{"formula": "silver palladium platinum fluoride (AgPdPtF6)", "sg": "P4_2nm", "xc": "r2SCAN", "net spin moment [μ_B/atom]": 0.11}
{"formula": "manganese zirconium sulfide (Mn3Zr3S8)", "sg": "R-3m", "xc": "r2SCAN", "net spin moment [μ_B/atom]": 0.27}
{"formula": "LaMg9Pd3 intermetallic", "sg": "C2/m", "xc": "r2SCAN", "net spin moment [μ_B/atom]": 0.00}
{"formula": "Ga3Bi5", "sg": "P21/m", "xc": "r²SCAN+rVV10", "net spin moment [μ_B/atom]": 0.00}